r2SCAN+rVV10 gives Er2TiS5 (space group Pnma) a volume of the conventional unit cell of 598.1 Å³ and a number of formula units Z of 4.
MACE-MPA-0 (machine-learned potential) gives CrNb2N3 (space group I4/mmm) (remark: not the ground state) a unit cell volume of 125.6 Å³, a number of formula units Z of 2 and a volume per atom of 10.47 Å³.
DFT-r2SCAN predicts that FeRhPdZn (space group F-43m) has a unit cell volume (Z = 4) of 217.1 Å³.
DFT-r2SCAN predicts that HfPtSi (space group Pnma) has a cell volume of 192.0 Å³ and a number of atoms in the cell of 12.
r2SCAN+rVV10 gives CuInHfS₄ (space group Imma, no. 74) a unit-cell volume (28 atoms) of 568.7 Å³ and a volume per atom of 20.31 Å³.
r2SCAN+rVV10 gives TiTaNb₅N₇ (space group I4mm, no. 107) a unit cell volume (28 atoms) of 300.2 Å³.
DFT-r2SCAN gives V₂CuSn (space group P4/mmm, no. 123) a cell volume V of 61.08 Å³ and a number of atoms in the cell of 4.
DFT-PBEsol gives Cd₄ZnSeTe₄ (space group Cm, no. 8) a unit cell volume (20 atoms) of 630.2 Å³ and a volume per atom of 31.51 Å³.
MACE-MPA-0 (machine-learned potential) gives Ga₂Al₂N₃P (space group Cm, no. 8) a cell volume V (16 atoms) of 215.4 Å³.
DFT-PBEsol gives InAlS₂ (space group I4/mcm, no. 140) a conventional cell volume of 353.6 Å³ and a number of formula units Z of 4.
DFT-r2SCAN gives RbMgCsF4 (space group I4mm) a cell volume V of 244.1 Å³ and a number of formula units Z of 2.
DFT-r2SCAN predicts that Ti₅Si (space group Cmmm, no. 65) has a unit cell volume (Z = 2) of 194.9 Å³.
PET-OMat-S (machine-learned potential) gives Mn₂Co₄Ga₂C (space group I4/mmm, no. 139) a cell volume V (Z = 2) of 201.6 Å³.
DFT-PBEsol predicts that Mo₂CGe (space group P6̄m2, no. 187) has a volume of the conventional unit cell (4 atoms) of 50.78 Å³ and a volume per atom of 12.69 Å³.
DFT-PBEsol predicts that AgRh₃NiPt₄ (space group Fmm2, no. 42) has a unit cell volume (Z = 4) of 512.7 Å³.
SevenNet-l3i5 (machine-learned potential) gives BaCrS₃ (space group P6₃/mmc, no. 194) a volume of the unit cell (10 atoms) of 222.3 Å³.
DFT-PBEsol predicts that LaZr₂N₃ (space group I4/mmm, no. 139) has a volume of the conventional unit cell (12 atoms) of 165.5 Å³ and a volume per atom of 13.79 Å³.
AM05 predicts that In₃GaAs₃Sb (space group Pm, no. 6) has a unit cell volume of 228.5 Å³ and a number of formula units Z of 1.
DFT-PBEsol predicts that L12 PdAu₃ has a unit cell volume of 65.24 Å³, a number of formula units Z of 1 and a volume per atom of 16.31 Å³.
r2SCAN+D4 predicts that rock-salt lanthanum monobismuthide has a unit cell volume (8 atoms) of 292.8 Å³.
DFT-r2SCAN predicts that Ca₂H(BH₄)₃ (space group Pm, no. 6) has a volume of the unit cell of 167.0 Å³ and a number of formula units Z of 1.
r2SCAN+D3 predicts that h-lutetium manganite (space group P6₃cm, no. 185) has a volume of the unit cell (Z = 6) of 353.1 Å³.
DFT-PBE gives BAlN2 (space group P-4m2) a cell volume V of 32.77 Å³ and a number of atoms in the cell of 4.
DFT-r2SCAN predicts that In3AlN4 (space group I-42m) has a conventional cell volume of 225.6 Å³, a number of formula units Z of 2 and a volume per atom of 14.10 Å³.
DFT-PBE gives K₂Li₈TaNbO₁₀ (space group P1, no. 1) a cell volume of 247.1 Å³, a number of atoms in the cell of 22 and a volume per atom of 11.23 Å³.
r2SCAN+D3(BJ) predicts that Rb₂HfI₆ (space group R3̄, no. 148) has a unit cell volume (hexagonal axes) of 1143 Å³ and a number of formula units Z of 3.
rVV10 predicts that VTaCSe2 (space group P3m1) has a unit-cell volume of 83.27 Å³ and a number of atoms in the cell of 5.
PBE+D3(BJ) gives BaAl₄ (space group I4/mmm, no. 139) a cell volume of 228.6 Å³ and a number of formula units Z of 2.
DFT-HSE06 predicts that molybdenum(V) oxide (space group C2/c, no. 15) has a cell volume V (Z = 8) of 840.0 Å³.
PBE+D3 gives AuCu3-type LaBi₃ a volume of the conventional unit cell of 122.1 Å³ and a number of formula units Z of 1.
r2SCAN+U gives Ca₅V₂O₁₀ (space group P2₁/c, no. 14) a unit cell volume (Z = 2) of 513.4 Å³ and a volume per atom of 15.10 Å³.
DFT-r2SCAN gives half-Heusler LiAlGe a unit cell volume (12 atoms) of 212.1 Å³.